Calculated properties

compound  symmetry  method  result
orthorhombic Zr2Fe2Zn  Immm, #71  DFT (r2SCAN)  field gradient Vzz (Zn) 6.20 ×10²¹ V/m²; field gradient's asymmetry (Zn) 0.63; quadrupole coupling size (Zn) 18.3 MHz; highest NQR line (Zn) 5.14 MHz
NiTi2O2(PO4)2  P21/c  r2SCAN+U  field gradient Vzz (Ni) 1.59 ×10²¹ V/m²; field gradient's asymmetry (Ni) 1; quadrupole coupling size (Ni) 6.21 MHz; highest NQR line (Ni) 3.58 MHz; field gradient Vzz (Ti) -5.27 ×10²¹ V/m²; field gradient's asymmetry (Ti) 0.39